First-principles data

ruthenium oxide RuO4 (C2/c, no. 15), -0.75% axial strain in the [100] direction by r2SCAN+D3(BJ) => theoretical band gap 2.57 eV